First-principles data

r2SCAN+rVV10 run on tetragonal Ta₂Se (001)/cubic C (100) finished: shortest distance across the interface = 1.95 Å
r2SCAN+rVV10 run on C₁₅H₁₄Cl₂N₂O₂ (P-1) finished: conduction-band effective mass = 2.90 m_e
PBEsol run on CuGaSi2O6 (R3) finished: volume per atom = 8.9 Å3/atom
r2SCAN+U run on SrFe2O4 (P21/m), at 300 K finished: 50% thermal conductivity accumulation frequency at 100 nm grain size = 90 cm-1, 90% thermal conductivity accumulation frequency at 100 nm grain size = 239 cm-1
r2SCAN+D3(BJ)-ATM run on CsRbTe (F-43m) finished: volume per atom = 55.1 Å3/atom
r²SCAN run on HfPdSi (P-62m) finished: real part of the dielectric function at 633 nm = 5.7, ε2 at 633 nm = 18
r²SCAN run on Ni₆AlGe (P4/mmm) finished: Bader volume averaged over Ni sites = 11.8 Å3, Bader volume averaged over Al sites = 5.0 Å3, Bader volume averaged over Ge sites = 12.3 Å3
PBEsol run on TaCr₂Mn (F-43m), +2.4% biaxial (111) strain at constant perpendicular cell length finished: frequency of the lowest Γ-point optical mode (negative values denote imaginary frequencies) = 198.9 cm-1
B3PW91 run on Li₂RaGeSe₄ (I-42m), biaxially strained by +1.6% in the (001) plane finished: calculated direct band gap = 2.835 eV, total energy per atom referenced to zero strain = 2.433 meV atom⁻¹, direction-averaged in-plane stress σip (positive for tension) = 0.944 GPa
r2SCAN with HSE06 band edges run on Cu2MgSiSe2S2 (Fmm2), Al on Si's site, in the growth that favours it most finished: defect formation energy at the valence band maximum (q = 0) = 1.03 eV, defect formation energy at the valence band maximum (q = -1) = 1.17 eV
r²SCAN run on TiReSi (P-62m) finished: volume per atom = 14.3 Å3/atom
r2SCAN+U run on KVOF₃ (C2/m) finished: mean V spin magnetic moment including the spin polarization it induces = 1 μB